* Mg₆Ir₅Zn (space group Cmmm, no. 65): r2SCAN meta-GGA volume of the conventional unit cell (24 atoms) 359.0 Å³
* L12 PdCu₃: GGA-PBEsol unit-cell volume 48.87 Å³, number of formula units Z 1
* CdCa₄O₅ (space group C2/m, no. 12): SevenNet-l3i5 (machine-learned potential) cell volume V (20 atoms) 280.9 Å³
* L12 TiAl3 (space group Pm-3m): HSE12s unit cell volume 61.78 Å³, number of formula units Z 1